Calculated properties

SrMgNi2Si2 in P-3m1 | SevenNet-0 (machine-learned potential) | unit cell volume (Z = 1) 105.1 Å³ | volume per atom 17.52 Å³
calcium rhodium antimonide (CaRh6Sb4) in P-6m2 | r2SCAN | unit cell volume (Z = 1) 199.2 Å³ | volume per atom 18.11 Å³
Pb2TiO4 in Imm2 | r²SCAN+rVV10 | volume of the unit cell (Z = 6) 648.1 Å³ | volume per atom 15.43 Å³
delafossite CuInO2 | r2SCAN | unit cell volume (hexagonal axes) 164.0 Å³ | number of atoms in the cell 12
Hf2TaSe4Te2 in C2/m | r²SCAN+D3(BJ) | cell volume (Z = 2) 473.5 Å³
gallium chromium vanadium selenide (GaCr3VSe8) in R3m | r2SCAN | volume of the unit cell (hexagonal axes) 840.1 Å³ | number of formula units Z 3 | volume per atom 21.54 Å³
intermetallic NiCuAl2 in P4/mmm | LDA | unit cell volume (4 atoms) 47.56 Å³ | volume per atom 11.89 Å³
iron boride (Fe3B2) in P4/mbm | PBEsol | unit-cell volume (10 atoms) 83.60 Å³ | volume per atom 8.360 Å³
intermetallic Pt2Al3 in P-3m1 | r2SCAN | volume of the unit cell 79.60 Å³ | number of formula units Z 1 | volume per atom 15.92 Å³
manganese oxide (MnO) in P-62m | PET-OMat-S (machine-learned potential) | conventional cell volume 75.35 Å³ | number of atoms in the cell 6
zinc-blende CdTe | r²SCAN+D4 | volume of the conventional unit cell (Z = 4) 278.4 Å³ | volume per atom 34.79 Å³
intermetallic TaBeGa in C2/m | r2SCAN | unit cell volume (Z = 4) 158.0 Å³
Ga5SbP4As2 in Cm | PBEsol | unit cell volume (24 atoms) 526.8 Å³
lanthanum gallium telluride (La2Ga2Te) in P63/mmc | r²SCAN+rVV10 | unit-cell volume 280.1 Å³ | number of atoms in the cell 10
Li2Al2SiGe in P-4m2 | PBEsol | unit cell volume 104.0 Å³ | number of formula units Z 1
BeSO4 in I-4 | r²SCAN+rVV10 | cell volume V (12 atoms) 135.1 Å³